Simulation summary

Calculations on holes in C12H2AgBr2N4 [No. 2] with HSE06 + spin-orbit coupling yield a Seebeck coefficient at 600 K (doping 1e+18 per cm³) of 146 μV/K, a Seebeck coefficient at 600 K (doping 1e+19 per cm³) of 434 μV/K, a Seebeck coefficient at 600 K (doping 1e+20 per cm³) of 292 μV/K and a Seebeck coefficient at 600 K (doping 1e+21 per cm³) of 82 μV/K.